Calculated properties

| compound | symmetry | functional | remark | result |
|---|---|---|---|---|
| ordered Sr₀.₅Ca₀.₅MnBiH(0 0 1) surface | Pmma | r²SCAN | may be polar | surface energy 1.06 J/m2 |
| LaGdH₂I₄ | P-6m2 | r2SCAN+rVV10 | - | mean Bader basin volume (La) 20.6 Å³; mean Bader basin volume (Gd) 17.2 Å³; mean Bader basin volume (H) 8.7 Å³; mean Bader basin volume (I) 43.1 Å³ |